First-principles data

tetragonal KH4BO4 [I-4, No. 82] | DD-r2SCANH | calculated bandgap energy 10.19 eV
cubic InPd2Sb [Fm-3m, No. 225] | HSE | heat of formation -0.47 eV atom⁻¹